Within r2SCAN, Sr2PdAu3Ga4 (P-4m2, tetragonal) is found to have an EFG Vzz (Sr) of 1.08 ×10²¹ V/m², a ηQ(Sr) of 0.65, a Sr NQCC (absolute value) of 7.97 MHz, a highest-frequency Sr NQR line of 1.28 MHz, an EFG Vzz (Pd) of 7.29 ×10²¹ V/m² and a ηQ(Pd) of 0.00. Within r2SCAN+rVV10, CsRbPdS2 (Imm2, orthorhombic) is found to have an EFG Vzz (Cs) of 8.82 ×10²¹ V/m², a ηQ(Cs) of 0.54, a Cs NQCC (absolute value) of 0.731 MHz, a highest-frequency Cs NQR line of 0.152 MHz, an EFG Vzz (Rb) of 4.76 ×10²¹ V/m² and a ηQ(Rb) of 0.65. C17H19NO2 (Cc) was studied in r2SCAN+rVV10, where its EFG Vzz (N) equals -9.80 ×10²¹ V/m², its ηQ(N) equals 0.10, its N NQCC (absolute value) equals 4.85 MHz and its highest-frequency N NQR line equals 3.75 MHz. Within r2SCAN, Ba2AgAl2 (C2/c, monoclinic) is found to have an EFG Vzz (Ba) of 11.6 ×10²¹ V/m², a ηQ(Ba) of 0.88, a Ba NQCC (absolute value) of 66.2 MHz, a highest-frequency Ba NQR line of 37.1 MHz, an EFG Vzz (Ag) of 8.65 ×10²¹ V/m² and a ηQ(Ag) of 0.78.